DFT results

At the r²SCAN+rVV10 level, Y5SiBi4 [I4/m] shows a unit cell volume (Z = 2) of 597.0 Å³.

At the DFT (PBE) level, Cu₃KO₂ [R3̄m, rhombohedral] shows a unit cell volume (hexagonal axes) of 316.4 Å³ and a number of formula units Z of 3.

At the r2SCAN meta-GGA level, CoHo₂Ge₆ [Cmce, orthorhombic] shows a unit cell volume (72 atoms) of 1339 Å³.

According to PET-OMat-S (machine-learned potential), ZnCdTe2 [P4/mmm] has a unit cell volume (4 atoms) of 106.8 Å³.

At the r2SCAN meta-GGA level, Ba3SnS [Pnma] shows a unit cell volume (20 atoms) of 842.6 Å³ and a volume per atom of 42.13 Å³.

At the MACE-MPA-0 (machine-learned potential) level, TiSiC₂ [P6₃mc, hexagonal] shows a unit cell volume of 92.50 Å³ and a number of formula units Z of 2.

According to rVV10, Hf3S4Se2 [P3m1] has a unit cell volume (9 atoms) of 213.5 Å³.

At the SCAN level, InSbO₂ [P6₃/mmc, hexagonal] shows a unit cell volume (Z = 2) of 127.8 Å³.

According to SG4, La₃O₄Cl [P4/mmm, tetragonal] has a unit cell volume of 151.1 Å³ and a number of atoms in the cell of 8.

According to r²SCAN+rVV10, PdCu₂Cl₄ [P2₁/c, monoclinic] has a unit cell volume of 291.9 Å³, a number of formula units Z of 2 and a volume per atom of 20.85 Å³.

According to r²SCAN+D3(BJ)-ATM, InAuSb₂ [P4mm, tetragonal] has a unit cell volume of 95.32 Å³ and a number of formula units Z of 1.

At the r2SCAN meta-GGA level, GaIn₄Mg₄ [Cm, monoclinic] shows a unit cell volume of 406.1 Å³, a number of atoms in the cell of 18 and a volume per atom of 22.56 Å³.

According to r2SCAN meta-GGA, InAs₂Al₂P₅ [C222₁, orthorhombic] has a unit cell volume (40 atoms) of 842.6 Å³.

According to DFT (PBEsol), ZnMnO₂ [P3m1, trigonal] has a unit cell volume (Z = 1) of 49.94 Å³ and a volume per atom of 12.48 Å³.

According to rev-vdW-DF2, Mo₄SeTe₇ [P3m1, trigonal] has a unit cell volume of 296.4 Å³ and a number of formula units Z of 1.

According to DFT (PBEsol), CdCsAs₃O₆ [R3, rhombohedral] has a unit cell volume (hexagonal axes, 33 atoms) of 658.1 Å³ and a volume per atom of 19.94 Å³.